DFT results

| Crystal | Symmetry | Functional | Result |
|---|---|---|---|
| CdZnTi2O6 | R3 | MACE-MPA-0 (machine-learned potential) | unit cell volume (hexagonal axes) 343.1 Å³; number of atoms in the cell 30; volume per atom 11.44 Å³ |
| lanthanum scandium aluminum oxide (La₂ScAlO₆) | R-3 | MACE-MPA-0 (machine-learned potential) | unit cell volume (hexagonal axes) 367.4 Å³; number of atoms in the cell 30 |
| NbMnB2 | Amm2 | PET-OMat-S (machine-learned potential) | unit cell volume (Z = 2) 81.05 Å³; volume per atom 10.13 Å³ |
| LiIO3 | P63 | LDA | unit cell volume (10 atoms) 120.8 Å³ |
| CoNi₃In₄ intermetallic | Im-3m | HSE | unit cell volume 246.6 Å³; number of atoms in the cell 16 |
| barium tungsten sulfide (BaWS₄) | I4₁/a | r2SCAN+D3(BJ) | unit cell volume (Z = 4) 676.5 Å³; volume per atom 28.19 Å³ |
| barium thorium phosphide (BaTh₂P₂) | I4/mmm | r²SCAN | unit cell volume 321.3 Å³; number of formula units Z 2 |
| scandium sodium sulfide (ScNaS₂) | R-3m | HSE | unit cell volume (hexagonal axes, Z = 3) 241.7 Å³ |
| Mo3C2 | Fddd | r²SCAN | unit cell volume (Z = 16) 924.8 Å³ |
| K2SI3Br3 | Fmm2 | LDA | unit cell volume 1092 Å³; number of atoms in the cell 36 |
| rock-salt TiN | Fm-3m | r²SCAN | unit cell volume (8 atoms) 75.84 Å³; volume per atom 9.480 Å³ |
| ZrVBr6 | P-31m | rVV10 | unit cell volume (8 atoms) 238.6 Å³; volume per atom 29.82 Å³ |
| LiLu₂CCl₂ | P-3m1 | r²SCAN | unit cell volume (6 atoms) 103.9 Å³ |
| ScZnGa | Pnma | r²SCAN | unit cell volume (Z = 4) 207.6 Å³ |
| Ni₅Zn₂Al₃ intermetallic | P4/mmm | PET-OMAD-S (machine-learned potential) | unit cell volume (Z = 1) 116.3 Å³; volume per atom 11.63 Å³ |
| BiScGeTe₄ | R3m | r2SCAN+rVV10 | unit cell volume (hexagonal axes, 21 atoms) 643.9 Å³ |
| InGaAl₂AsSb₃ | Pm | MACE-MPA-0 (machine-learned potential) | unit cell volume 237.0 Å³; number of formula units Z 1; volume per atom 29.63 Å³ |
| RhAl intermetallic | P4₂/mmc | HSE | unit cell volume 111.3 Å³; number of formula units Z 4 |
| face-centered cubic Ar | - | r2SCAN+D3(BJ) | unit cell volume 148.6 Å³; number of atoms in the cell 4; volume per atom 37.15 Å³ |
| V₂Os intermetallic | P-3m1 | optB88-vdW | unit cell volume (Z = 2) 81.78 Å³ |
| Hf₄CN₃ | C2/m | GGA-PBE | unit cell volume (Z = 2) 190.2 Å³; volume per atom 11.89 Å³ |
| In5GaP4Sb2 | Pmm2 | r²SCAN | unit cell volume 331.3 Å³; number of formula units Z 1 |
| CrFeCo4Al2 | R-3m | r²SCAN | unit cell volume (hexagonal axes) 272.4 Å³; number of formula units Z 3 |
| Fe3Co2 | R-3m | EAM (force field) | unit cell volume (hexagonal axes) 171.6 Å³; number of formula units Z 3 |
| indium tin selenide (In₂SnSe) | I-42d | r2SCAN+rVV10 | unit cell volume (Z = 4) 521.0 Å³ |
| cesium potassium barium oxide (CsKBa₄O₅) | P2/m | r2SCAN+rVV10 | unit cell volume (22 atoms) 501.6 Å³ |
| PtAg₅ intermetallic | P-6m2 | r2SCAN-L | unit cell volume (Z = 1) 103.3 Å³ |
| NbMoIr₃Co₃ intermetallic | Amm2 | r²SCAN | unit cell volume 217.0 Å³; number of atoms in the cell 16; volume per atom 13.57 Å³ |
| 1T-SnSe2 | P-3m1 | r2SCAN+rVV10 | unit cell volume (Z = 1) 78.96 Å³ |
| NbIrCuAl intermetallic | P4₂/mmc | r²SCAN | unit cell volume 117.5 Å³; number of formula units Z 2; volume per atom 14.69 Å³ |
| palladium silicide (Pd₂Si) | I4/mmm | r²SCAN | unit cell volume (Z = 2) 91.83 Å³ |
| ZrNbMo intermetallic | Imma | r²SCAN | unit cell volume (12 atoms) 230.0 Å³ |